First-principles data

orthorhombic ZnAl4TcS8 (#31) by r2SCAN+rVV10 → unit cell volume 496.7 Å³, number of atoms in the cell 28
orthorhombic RbCuZrS3 (#63) by vdW-DF2 → unit cell volume (Z = 4) 584.4 Å³, volume per atom 24.35 Å³
tetragonal Ti3WIr2 (#123) by PBEsol → unit cell volume 89.24 Å³, number of atoms in the cell 6, volume per atom 14.87 Å³
A15 V3Pb (Pm-3n) by HSE06 → unit cell volume (Z = 2) 122.3 Å³, volume per atom 15.29 Å³